First-principles data

monoclinic ZrHfNaN3 [C2/m, monoclinic] by MACE-MPA-0 (machine-learned potential) -> volume of the conventional unit cell (Z = 4) 312.3 Å³
La2BeO4 [Pnma] by DFT-r2SCAN -> volume of the conventional unit cell 419.4 Å³, number of formula units Z 4, volume per atom 14.98 Å³
Mg2O [P-6m2] by DFT-r2SCAN -> volume of the conventional unit cell (6 atoms) 80.64 Å³
Cd3Se4 [C2/m] by DFT-PBEsol -> volume of the conventional unit cell 344.5 Å³, number of formula units Z 2, volume per atom 24.61 Å³